Calculations on NaCu3Ru4O12 [Im-3] with r2SCAN+U yield a magnetic moment of 0.30 μB/atom. With r2SCAN+U, we obtain for InCr(BO3)2 [R-3] an electron DOS effective mass of 9.9 m₀, an effective conduction band density of states (300 K) of 7.8e+20 cm^-3, an energy difference from the first conduction band to the next with the same spin of 0.09 eV, an energy offset to the CBM of the other spin channel of 0.48 eV, an effective mass of holes of 3.5 m₀ and an effective hole mass for density of states calculations of 7.3 m₀. With SCAN+rVV10, we obtain for Rb2BaSrI6 [R3] a formation enthalpy of -2.05 eV per atom. With DFT (r2SCAN), we obtain for the (101) surface plane of MoCr2MnAl2 [P4mm] (CrMn-terminated, with 2 Al beneath and, on the other side, MoCr-terminated, with 2 Al beneath) an average surface energy of 2.19 J m-2 and a mean direction-averaged surface stress (tensile positive) of 1.2 N/m. Calculations on Ra2SrCaBr8 [C2/m] with r2SCAN+D4 yield a CBM effective mass of 0.32 m₀. Calculations on a pair made of Ca at the Hf position and F at the O position in monoclinic HfO2 with hybrid DFT (HSE06) (remark: at or just beyond a band edge in HSE06) yield an E(-/2-) - E_VBM of 5.80 eV and an E_CBM - E(-/2-) of -0.11 eV. Calculations on Nb2O3(CO3)2 [C2/m] with DFT (r2SCAN) yield a decomposition energy (negative if stable) of 23 meV atom⁻¹. With DFT (r2SCAN), we obtain for Nb2As [Pmma] a minimum niobium–arsenic bond distance d_min of 2.55 Å. Calculations on GeSi2 [I-4m2] (-3% biaxial strain in the (001) plane) with DFT (r2SCAN) (remark: without LO-TO splitting) yield an ω_max(Γ) of 510 cm^-1. Calculations on Au at the Cu position in stannite Cu2CdGeTe4 (1 in 8) with r2SCAN+SOC (remark: doubtful: it includes the strain energy of another functional's geometry) yield a substitution energy of 0.35 eV. Calculations on amorphous Al0.49Si0.32Hf0.19O1.276N0.319 with DFT (r2SCAN) (remark: a learned potential made the glass) yield a static relative permittivity of 10.231. With rVV10, we obtain for AsOF [Cc] a reciprocal of the direction-averaged inverse hole effective mass of 1.510 m₀. Calculations on alpha-B2O3 [P3121] with DFT (r2SCAN) yield a shear modulus G of 50 GPa and an E of 113 GPa. As measured, B2O3 (amorphous) has a shear modulus of 6.9 GPa. As measured, B2O3 (amorphous, glass) has a Young's modulus of 17.4 GPa (ultrasonic). Calculations on the (100) surface plane of stannite Cu2HgGeTe4 (15.3 Å film) with DFT-PBEsol yield a work function of 4.70 eV. Calculations on AgSeO3 [P21/m] with DFT-PBEsol (remark: doubtful) yield a one-third of the trace of the high-frequency dielectric tensor of 7.735 and a static refractive index n(0) averaged over directions of 2.781. With DFT (r2SCAN), we obtain for Zn4SSe2Te [I-42m] (-3% uniaxial strain along [001]) a static dielectric constant ε_0 of 9.7. Calculations on FrTe2O6 [R-3m] with DFT (r2SCAN) yield a computed E_g^dir of 0.94 eV, a computed fundamental gap including spin–orbit effects of 0.93 eV and a computed direct gap E_g,dir with spin-orbit coupling included of 0.94 eV. Calculations on TiPtAl5 [P4/mmm] with DFT-PBEsol yield a N(E) within ~0.2 eV of E_F of 0.496 states/eV per atom, a Voigt–Reuss–Hill shear modulus of 57.57 GPa, a Hill-averaged Young's modulus of 149.0 GPa, an elastic stiffness coefficient c11 of 219.1 GPa, an elastic stiffness coefficient c12 of 48.32 GPa and an elastic stiffness coefficient c13 of 90.20 GPa. With DFT-PBEsol, we obtain for Pt5Ni7 [P2] a lattice parameter along the a axis of 4.500 Å, a cell length b of 7.818 Å, a c of 4.557 Å, a ρ of 15.32 g/cm3, a nearest-neighbor distance averaged over all atoms of 2.548 Å and a β (conventional cell) of 110.4 degrees. With r2SCAN with HSE06's shift, we obtain for amorphous Si0.71B0.2Al0.09O1.349N0.337 (remark: a learned potential made the glass) a computed optical gap E_opt from Tauc extrapolation of 5.762 eV and an optical constant n at 633 nm of 1.584. Calculations on La4Pt2Au3 [P-3m1] with DFT (r2SCAN) yield a La 5d projected DOS at the Fermi level (states/eV per La atom) of 0.85, a La 4f projected DOS at the Fermi level (states/eV per La atom) of 0.11, a Pt 5d projected DOS at the Fermi level (states/eV per Pt atom) of 0.15 and an Au 5d projected DOS at the Fermi level (states/eV per Au atom) of 0.070. Calculations on GaV2O4 [I41/amd] with DFT (r2SCAN) yield a ρ of 5.36 g/cm3, a decomposition energy (negative if stable) of -24 meV atom⁻¹, a cohesive energy (E_coh) of 5.79 eV per atom and a DOS at the Fermi level of 0.17 per eV per atom. Calculations on Ta4Fe4Si7 [I4/mmm] with DFT (r2SCAN) yield an elastic constant C11 of 385 GPa, an elastic constant C12 of 118 GPa, an elastic constant C13 of 107 GPa, an elastic constant C33 of 442 GPa, an elastic constant C44 of 118 GPa and an elastic constant C66 of 132 GPa. Calculations on CsBaP [Pbcn] with r2SCAN+rVV10 yield a bulk modulus K of 24 GPa.